orthorhombic Sc₂ZrAl₂ (Cmcm) by r2SCAN → resistivity times mean free path along worst axis 170 ×10⁻¹⁶ Ω m²
monoclinic ordered In₀.₅Al₀.₅Se (C2/m), lattice parameters set to InAlS₂ values by vdW-DF3-opt1 → density of states within about 0.2 eV of the Fermi level 0.070 states/eV per atom